Simulation summary

Q: What does PBEsol on HSE06 bands + SOC give for trigonal SrAlGeH [P3m1]?
A: The electron mobility at 300 K (mean over directions) is 174.1 cm²/(V s), the electron mobility at 300 K (in the basal plane) is 236.2 cm²/(V s), the electron mobility at 300 K (along c) is 49.99 cm²/(V s), the electron mobility at 300 K (in the strained plane, on average) is 236.2 cm²/(V s), the electron mobility at 300 K (normal to the strained plane) is 49.99 cm²/(V s) and the hole mobility at 300 K (mean over directions) is 231.0 cm²/(V s).